Calculated properties

With LDA, we obtain for Mo2WSTe3Se2 (space group Cm) (remark: doubtful: it includes the strain energy of another functional's geometry) an energy of mixing ΔE_mix (reference states: WMo2SSe5 and WMo2STe5, both in space group Cm) of 5.761 meV/atom.